Computed values

Within PET-OMAD-S (machine-learned potential), γ-Mg$_2$SiO$_4$ (under uniaxial strain of +0.8% in the [001] direction) is found to have an isotropic average of the lattice thermal conductivity tensor at 300 K of 29.76 W/m-K, a lattice thermal conductivity κ$_⊥$ (normal to c) at 300 K of 30.28 W/m-K, a κ$_L$,c(300 K) of 28.71 W/m-K and an isotopically pure lattice thermal conductivity κ$_{pure}$ at 300 K, averaged over x, y and z of 30.55 W/m-K. In experiments on unstrained Mg2SiO4 (Pnma), the thermal conductivity is 0.034 W/(cm K) (ceramic, 298 K, sintered, bulk density 2.8 g/cm3). In experiments on unstrained Mg2SiO4 (forsterite, Pnma), the thermal conductivity is 3 W/(m K) (ceramic, 298 K) and the thermal conductivity is 3.3 W/(m K) (ceramic).
Os (P6$_3$/mmc) was studied in DFT-r2SCAN, where its min. optical phonon freq. at Γ (imag. as negative) equals 168.4 cm⁻¹, its 300 K lattice-scattering resistivity in the basal plane equals 8.580 μΩ-cm, its c-axis electron-phonon resistivity at 300 K equals 5.677 μΩ-cm, its λ$_e$-ph equals 0.437 and its electron mean free path (EMFP) at 300 K equals 8.285 nm. Experimentally, Os (P63/mmc) has a resistivity of 9.52 μΩ cm (293 K, soft), a resistivity of 9.5 μΩ cm (hexagonal close packed, 293 K) and an electron–phonon coupling constant of 0.4.